Computed values

1. C15H12N4O2 (P-1): r2SCAN+rVV10 formation energy -0.03 eV per atom
2. Ba2DyReO6 (Fm-3m): r²SCAN unscreened plasma energy of free electrons 1.73 eV, lowest plasmon 0.93 eV, width of clear window above plasmon 0.29 eV, sunlight absorbed by an opaque piece 78 %, daylight through a 10 nm film 97 %, mean interband ε2 from 800 to 2500 nm 2.5